Calculated properties

| compound | symmetry | functional | remark | result |
|---|---|---|---|---|
| tetragonal Pt2Si | I4/mmm, no. 139 | r2SCAN | - | magnetic moment per formula unit 0.00 μB |
| cubic BiRuO3 | Pm-3m, no. 221 | revTPSS | another spin order may be lower | net moment 1.02 μB/formula unit |
| monoclinic Y2MnFeO6 | P2_1/c, no. 14 | r2SCAN | the magnetic order is undecided | total spin moment 1.0 μB per formula unit |
| trigonal NiCu6Sn2 | P3m1, no. 156 | r2SCAN | - | total magnetization per formula unit 0.00 Bohr magnetons |
| tetragonal Fe2Pt3Ni3 | P4mm, no. 99 | PW91 | another spin order may be lower | magnetic moment 9.04 μB per formula unit |
| triclinic Ba4YPu3O12 | P-1, no. 2 | r²SCAN+U | - | total spin moment 3.0 μB per formula unit |
| trigonal CrSnTaO6 | P-31c, no. 163 | r²SCAN+U | - | magnetic moment 0.00 μB/formula unit |
| tetragonal BeZnSi2P4 | I-42m, no. 121 | r2SCAN | - | total spin moment 0.00 μB per formula unit |
| monoclinic V2CdCl6 | C2/m, no. 12 | SOGGA | not the ground state | magnetic moment 6.00 μB/formula unit |
| orthorhombic VClBr3 | Pmn2_1, no. 31 | LDA+U | another spin order may be lower | magnetic moment 1.0 μB/formula unit |
| rhombohedral Rb2TiW3O12 | R-3m, no. 166 | r2SCAN | - | net moment 0.00 μB/formula unit |
| orthorhombic Cs2Pt | Pnma, no. 62 | r2SCAN | - | total magnetic moment per formula unit 0.00 μB |
| orthorhombic RbBaCrO4 | Pnma, no. 62 | r²SCAN+U | - | total spin moment 1.00 μB per formula unit |
| tetragonal Y2Pd4AlSn | P4/mmm, no. 123 | PBEsol | - | net magnetisation 0.00 μB per formula unit |
| tetragonal Sc3HfCu2 | P4mm, no. 99 | PBEsol | - | net magnetic moment 1.19 μB per formula unit |
| rhombohedral MgNi3O4 | R-3m, no. 166 | WC | - | net moment 0.00 μB/formula unit |
| tetragonal Gd4Si2O7Se3 | I4_1/amd, no. 141 | r2SCAN | the magnetic order is undecided | total spin moment 0.00 μB per formula unit |
| hexagonal TiCuAl | P-62m, no. 189 | r2SCAN | - | magnetic moment 0.00 μB/formula unit |
| orthorhombic VCu3Au4 | Pmma, no. 51 | r2SCAN | - | total magnetic moment per formula unit 0.00 μB |
| TlCu4TeSe2 | P4/mmm | r2SCAN | - | magnetic moment 0.00 μB per formula unit |
| TiFeSb | F-43m | r2SCAN | - | net moment 0.98 μB/formula unit |
| RuFe2Al3 | P4/mmm | PBEsol | other calculations of this phase find no net moment | total spin moment per formula unit 1.52 μB |
| rhombohedral CuSiSbTe | R3m, no. 160 | r²SCAN+rVV10 | - | magnetic moment 0.00 μB/formula unit |
| GaGeTe3 | R3m | r²SCAN+D4 | - | magnetic moment 0.00 μB/formula unit |